Calculated properties

Q: What does r2SCAN meta-GGA give for Cu₆GeZn₈ [R3̄, rhombohedral]?
A: The width of hyperbolic range is 0.00 eV and the mean interband ε2 from 800 to 2500 nm is 44.

Q: What does r2SCAN shifted to the HSE06 gap give for paracelsian-type Ga₂O₈Si₂Sr?
A: The refractive index at long wavelengths is 1.61, the electronic permittivity is 2.59, the refractive index at 589 nm is 1.62, the birefringence at long wavelengths is 0.009, the birefringence at 589 nm is 0.010 and the Abbe number is 66.

Task: estimate the r2SCAN meta-GGA result for Be₂Cd₃O₅ [Pca2₁, orthorhombic].
Answer: net moment 0.00 μB per atom

Q: What does HSE06 hybrid DFT give for CdO₃Zn₂ [P3m1, trigonal]?
A: The calculated smallest direct gap is 1.168 eV.

Q: What does r2SCAN+rVV10 give for C₁₂H₁₉NO₃ [P1, triclinic]?
A: The elastic constant (C11) is 18.7 GPa, the elastic constant (C12) is 8.0 GPa, the elastic constant (C13) is 7.7 GPa, the elastic constant (C22) is 14.8 GPa, the elastic constant (C23) is 10.9 GPa and the elastic constant (C33) is 13.5 GPa.

Q: What does r2SCAN+rVV10 give for I4/mcm CuAl2(101) on R-3m CdCN2(11-20)?
A: The shortest distance across is 1.95 Å and the interface dipole is 1.32 eV.

Task: estimate the r2SCAN meta-GGA result for α-NaO₅PTi.
Answer: elastic constant (C44) 41.9 GPa, elastic constant (C55) 78.9 GPa, elastic constant (C66) 63.4 GPa, elastic constant (C15) 23.9 GPa, elastic constant (C25) 11.5 GPa and elastic constant (C35) 6.1 GPa

Task: estimate the r2SCAN+rVV10 with HSE06 band edges result for F-43m ZnS(110) on Cmcm Gd3NbO7(100) (remark: 4f levels left out).
Answer: valence offset (film less substrate) 1.15 eV and conduction offset (film less substrate) 0.29 eV

Task: estimate the r2SCAN meta-GGA result for La₃PdRh₈ [R3̄m, rhombohedral].
Answer: width of hyperbolic range 0.00 eV and mean interband ε2 from 800 to 2500 nm 48

Q: What does PET-OMAD-S (machine-learned potential) give for B₂GaSb₃ [P3m1, trigonal]?
A: The elastic constant C44 is 32.51 GPa, the Poisson's ratio (Hill average) is 0.282, the Vickers hardness (empirical estimate) is 5.950 GPa, the longitudinal speed of sound in a polycrystal is 4.641 km/s, the transverse speed of sound in a polycrystal is 2.555 km/s and the elastic Debye temperature is 307.6 K.

Q: What does HSE06 hybrid DFT give for an aluminum atom occupying a hafnium lattice site adjacent to a gallium atom occupying a hafnium lattice site in HfO₄Zr [Pc, monoclinic] (an ordered alloy)?
A: The metastable transition level above valence band (-1/-2) is 1.41 eV, the metastable transition level below conduction band (-1/-2) is 4.17 eV, the metastable transition level above valence band (-2/-3) is 5.58 eV and the metastable transition level below conduction band (-2/-3) is 0.00 eV.

Q: What does r2SCAN meta-GGA give for Mn₄NiZr₅ [P4/mmm, tetragonal]?
A: The elastic constant (C11) is 161 GPa, the elastic constant (C12) is 45.8 GPa, the elastic constant (C13) is 74.0 GPa, the elastic constant (C33) is 118 GPa, the elastic constant (C44) is 61.7 GPa and the elastic constant (C66) is 42.4 GPa.